Simulation summary

Rh2CuPb (Fm-3m) was studied in LDA+SOC, where its unit cell volume equals 234.8 Å³, its number of formula units Z equals 4 and its volume per atom equals 14.67 Å³.
Within r2SCAN, FrUSbO6 (Imma) is found to have a unit cell volume of 627.8 Å³ and a number of atoms in the cell of 36.
Within r2SCAN, FrAuCu2S2 (C2/m) is found to have a unit cell volume (Z = 2) of 349.8 Å³.
Within vdW-DF2, MgTl2HfTe4 (P42/mcm) is found to have a unit cell volume of 602.2 Å³ and a number of formula units Z of 2.
W5B4C3 (R3m) was studied in r2SCAN, where its unit cell volume (hexagonal axes) equals 352.1 Å³ and its number of formula units Z equals 3.
Pt10InPb (Pmmm) was studied in BEEF-vdW, where its unit cell volume (12 atoms) equals 203.6 Å³ and its volume per atom equals 16.97 Å³.
Within r2SCAN, KNaCu2Se2 (P-3m1) is found to have a unit cell volume (6 atoms) of 131.5 Å³.
Within rVV10, ordered GaTe0.25Se0.25S0.5 (P3m1) is found to have a unit cell volume of 203.0 Å³ and a number of atoms in the cell of 8.
LaYO3 (P3m1) was studied in PET-MAD-S 1.6 (machine-learned potential), where its unit cell volume equals 74.92 Å³ and its number of atoms in the cell equals 5.
Within PBEsol, Zn7HgSe7Te (P3m1) is found to have a unit cell volume of 381.8 Å³ and a number of formula units Z of 1.
Within r2SCAN+rVV10, Ba2Ag7 (Cmcm) is found to have a unit cell volume (36 atoms) of 827.6 Å³.
Within r2SCAN, CaCuIn3 (Pnma) is found to have a unit cell volume of 459.6 Å³ and a number of formula units Z of 4.
Within revTPSS, Nb6IrGa (Pm-3) is found to have a unit cell volume (8 atoms) of 134.7 Å³ and a volume per atom of 16.84 Å³.
Within r2SCAN+rVV10, B20 PtAl (P213) is found to have a unit cell volume of 115.3 Å³ and a number of atoms in the cell of 8.
Within r2SCAN, SrPd2In5 (Immm) is found to have a unit cell volume (Z = 2) of 377.8 Å³ and a volume per atom of 23.61 Å³.
Within r2SCAN, Sc6CoO12 (R-3) is found to have a unit cell volume (hexagonal axes) of 621.3 Å³ and a number of formula units Z of 3.
Within PBEsol, Ba2GaNbO6 (Fm-3m) is found to have a unit cell volume (Z = 4) of 517.0 Å³ and a volume per atom of 12.92 Å³.
Mg2CdO3 (Immm) was studied in PBEsol, where its unit cell volume (12 atoms) equals 128.3 Å³.
Within r2SCAN, LiBeBO3 (P-6) is found to have a unit cell volume (Z = 3) of 143.3 Å³.
Within r2SCAN+U, BaMnF6 (R-3) is found to have a unit cell volume (hexagonal axes) of 352.6 Å³, a number of atoms in the cell of 24 and a volume per atom of 14.69 Å³.
Within PBEsol, Al8P7As (Fmm2) is found to have a unit cell volume of 1328 Å³ and a number of formula units Z of 4.
Within MACE-MPA-0 (machine-learned potential), NiGeS2 (P-3m1) is found to have a unit cell volume (4 atoms) of 68.14 Å³.
V2Pd2GeSi (Pmc21) was studied in HSE06 (remark: doubtful), where its unit cell volume equals 179.4 Å³ and its number of atoms in the cell equals 12.
Within HSE06, MgGeZn2S2O2 (Pmm2) is found to have a unit cell volume (8 atoms) of 149.4 Å³.
Tl2RhF6 (I4/mmm) was studied in r2SCAN, where its unit cell volume (Z = 2) equals 310.3 Å³.
LaAuOSe (Cmme) was studied in r2SCAN, where its unit cell volume (Z = 4) equals 332.3 Å³ and its volume per atom equals 20.77 Å³.
Within PBEsol+D3(BJ), BAlP2 (P3m1) is found to have a unit cell volume (4 atoms) of 61.50 Å³.
Within PET-OMat-S (machine-learned potential), BaAuSn3 (I4mm) is found to have a unit cell volume (10 atoms) of 294.8 Å³.
Within r2SCAN+D3(BJ), Cs2AuCdO (P21/m) is found to have a unit cell volume of 304.7 Å³ and a number of formula units Z of 2.
Within BEEF-vdW, NaCl-type SrTe is found to have a unit cell volume (8 atoms) of 310.6 Å³.
Within BEEF-vdW, SnTe2 (R-3m) is found to have a unit cell volume (hexagonal axes, Z = 9) of 899.0 Å³.
C11H12N4 (C2/c) was studied in r2SCAN+rVV10, where its unit cell volume (108 atoms) equals 980.6 Å³.